[r2SCAN] As16 Ca11 Si9 [P1, no. 1]: mean atomic volume = 24 Å^3/atom